Simulation summary

We ran r2SCAN on Y2ZnAl2 (P4/mbm) and found that its convex hull distance ΔE_hull is 68 meV per atom, its cohesive energy per atom is 3.82 eV per atom, its density of states at the Fermi level is 0.37 per eV per atom, its γ_bare is 4.30 mJ/(mol K²) and its density ρ is 4.44 g/cm^3.